- −1.2%-strained Ga₂AsSb: VASP (mBJ) radiative coefficient B 0.602 10⁻¹⁰ cm³/s, log₁₀ Cn (direct Auger) -31.28 cm⁶/s, min(ΔEΓX, ΔEΓL) 0.0374 eV